DFT results

| Formula | Symmetry | Functional | Remark | Magnetic moment [μB per formula unit] |
|---|---|---|---|---|
| hexagonal Ba4Nb3O12 (barium niobium oxide) | P6_3mc, no. 186 | DFT-r2SCAN | - | 1.00 |
| Mn3Co | P-4m2 | DFT-PBEsol | - | 0.00 |
| orthorhombic RhCo2Ni intermetallic | Pmm2, no. 25 | r²SCAN+rVV10 | another spin order may be lower | 5.46 |
| RbSn3Te4 | Cmmm | r²SCAN+rVV10 | - | 0.00 |
| trigonal F3OP | P-3m1, no. 164 | DFT-PBE | - | 0.00 |
| orthorhombic Mn3Al2Si (manganese aluminum silicide) | Cmmm, no. 65 | HSEsol | another spin order may be lower | 9.01 |
| tetragonal Zr4CoNi intermetallic | I422, no. 97 | DFT-PBEsol | - | 0.00 |
| LiNpVO6 | P-1 | DFT-r2SCAN | - | 1.00 |